{"formula": "RbK7Ta8O24", "sg": "Pm-3m", "xc": "r2SCAN meta-GGA", "volume of the unit cell [Å³]": 511.2, "number of formula units Z": 1, "volume per atom [Å³]": 12.78}
{"formula": "MoSSe", "sg": "P63mc", "xc": "PBE+D3(BJ)", "volume of the unit cell [Å³]": 110.3, "number of formula units Z": 2, "volume per atom [Å³]": 18.38}
{"formula": "4Hb-Se2Ta", "xc": "rev-vdW-DF2", "volume of the unit cell [Å³]": 260.3, "number of formula units Z": 4}
{"formula": "ZnSbF5", "sg": "C2/c", "xc": "r2SCAN meta-GGA", "volume of the unit cell [Å³]": 409.1, "number of formula units Z": 4, "volume per atom [Å³]": 14.61}
{"formula": "C20H20F6O4PS12", "sg": "P-1", "xc": "BEEF-vdW", "volume of the unit cell [Å³]": 841.7, "number of formula units Z": 1}
{"formula": "CrLiMg2Mn2O8", "sg": "Cm", "xc": "r2SCAN+U", "volume of the unit cell [Å³]": 282.8, "number of atoms in the cell": 28}
{"formula": "InZr2", "sg": "P63/mmc", "xc": "PET-OMAD-S (machine-learned potential)", "volume of the unit cell [Å³]": 129.6, "number of formula units Z": 2}
{"formula": "CdMgTe2", "sg": "P-4m2", "xc": "PET-OMAD-S (machine-learned potential)", "volume of the unit cell [Å³]": 135.1, "number of formula units Z": 1}
{"formula": "tetragonal F2Zn", "xc": "r2SCAN+rVV10", "volume of the unit cell (Z = 2) [Å³]": 68.40}
{"formula": "CsLiS2Zn", "sg": "I-4m2", "xc": "r2SCAN+rVV10", "volume of the unit cell (10 atoms) [Å³]": 226.0, "volume per atom [Å³]": 22.60}
{"formula": "Nb2O7SiSr2", "sg": "Pmc21", "xc": "r2SCAN meta-GGA", "volume of the unit cell [Å³]": 325.9, "number of formula units Z": 2}
{"formula": "DyN2U", "sg": "R-3m", "xc": "r2SCAN meta-GGA", "volume of the unit cell (hexagonal axes, Z = 3) [Å³]": 176.6}
{"formula": "Sc2O2S", "sg": "Immm", "xc": "DFT (PBEsol)", "volume of the unit cell [Å³]": 153.9, "number of atoms in the cell": 10, "volume per atom [Å³]": 15.39}
{"formula": "wurtzite AlSb", "sg": "P63mc", "xc": "r2SCAN meta-GGA", "volume of the unit cell (Z = 2) [Å³]": 118.2}
{"formula": "Ag4Cd2PbS8Sn", "sg": "P-4", "xc": "r2SCAN+rVV10", "volume of the unit cell [Å³]": 393.3, "number of formula units Z": 1}
{"formula": "Al3AsN3Sb", "sg": "Cm", "xc": "DFT (PBEsol)", "volume of the unit cell [Å³]": 301.5, "number of atoms in the cell": 16}